{"formula": "Y3Ni2Ga9", "sg": "Immm", "xc": "r²SCAN", "resistivity–mean free path product along the worst axis [×10⁻¹⁶ Ω m²]": 35.3}
{"formula": "ScGeTaO6(100) surface", "sg": "P42nm", "case": "4.6-Å-thick slab", "xc": "r2SCAN+D3(BJ)", "conduction band minimum below the vacuum level [eV]": 3.89}
{"formula": "I3F", "sg": "Cmc21", "xc": "LDA", "hole effective mass (harmonic mean over directions) [m_0]": 2.253}
{"formula": "Tl4Pm3HoS8", "sg": "R-3m", "xc": "r2SCAN+rVV10", "in-plane (ab) hole effective mass [m_0]": 0.53, "c-axis hole mass m_h,c [m_0]": 0.21}
{"formula": "MgPd/6H-SiC(0001) contact", "xc": "r2SCAN with HSE06 band edges", "remark": "this method failed its lab check", "φ_Bn [eV]": 1.32, "φ_Bp [eV]": 1.59}
{"formula": "SrZnF4", "sg": "P21/c", "xc": "r²SCAN", "Zn 3d PDOS per atom integrated over occupied states": 10, "centre of gravity of the occupied Zn 3d states with respect to the top of the valence band [eV]": -2.95, "F 2p PDOS per atom integrated over occupied states": 5.8, "centre of gravity of the occupied F 2p states with respect to the top of the valence band [eV]": -2.28}
{"formula": "La4O4S3", "sg": "Amm2", "xc": "r²SCAN", "density ρ [g/cm^3]": 5.38, "decomposition energy (negative if stable) [meV per atom]": 1, "cohesive energy (E_coh) [eV/atom]": 6.42}
{"formula": "Zn2In2N2SO", "sg": "Pm", "xc": "HSE06", "remark": "doubtful: it includes the strain energy of another functional's geometry", "E_f [eV/atom]": -0.48}